PBE+D3(BJ) run on ScTaSe2Te2 [P-6m2] finished: unit cell volume (6 atoms) = 148.1 Å³
r2SCAN run on Fe₂CoAl₄ [I4/mmm, #139] finished: unit-cell volume (14 atoms) = 167.0 Å³, volume per atom = 11.93 Å³
HSE06 run on Sn₅GeC₄ [Imm2, #44] finished: unit-cell volume = 357.6 Å³, number of formula units Z = 2
PBEsol run on MgSc₂SnO₆ [Imm2, #44] finished: cell volume = 237.9 Å³, number of atoms in the cell = 20
PET-OMat-S (machine-learned potential) run on Be₂Ge₂PBi₂As [P1, #1] finished: volume of the conventional unit cell = 187.8 Å³, number of atoms in the cell = 8
PBE0 run on Li₄Mn(O₂)₃ [R3c, #161] finished: unit cell volume (hexagonal axes, 66 atoms) = 632.9 Å³
r2SCAN run on YTiO₃Cl [C2/m, #12] finished: cell volume V (Z = 4) = 357.8 Å³
r2SCAN run on Ba3Ti2O6 [I4/mmm] finished: unit cell volume (Z = 2) = 345.6 Å³